Computed values

UNI [P4/nmm, tetragonal]
functional: r2SCAN+rVV10
average Bader volume of U: 19.1 Å3
average Bader volume of N: 12.0 Å3
average Bader volume of I: 40.9 Å3

Zr$_{8}$AgAuIn$_{2}$ [C2/m, monoclinic]
functional: HISS+SOC
DOS near E$_{F}$ (about ±0.4 eV): 0.610 states/eV per atom